crystal & symmetry & case & functional & remark & result \\
\hline
Mg1 S4 Sc1 Zr1 & Imma & - & DFT (r2SCAN) & - & permittivity at 633 nm (ε1) 4.5; permittivity at 633 nm (ε2) 0.32 \\
Au1 Co2 Ge2 Pd1 & Amm2 & - & DFT (r2SCAN) & - & largest atomic moment 1.63 μB; magnetisation 0.00 T; size of the spin polarisation at Fermi level 0.00 %; lead of parallel spins over the best other order -45 meV per magnetic atom \\
Cl6 Ra2 Sr1 & Immm & - & r²SCAN+rVV10 & - & energy above hull 28 meV/atom; cohesive energy 4.39 eV/atom; density 4.27 g/cm³; formation energy with spin-orbit coupling -2.929 eV/atom \\
F12 Sr1 V2 & P-4m2 & p-type carriers & HSE06+SOC & The holes are so heavy that they may hop rather than move in bands, which the calculation assumes & highest power factor over relaxation time (300 K) 3.9 ×10¹⁰ W/(m K² s); highest power factor over relaxation time (600 K) 6.7 ×10¹⁰ W/(m K² s); highest power factor over relaxation time (900 K) 9.8 ×10¹⁰ W/(m K² s) \\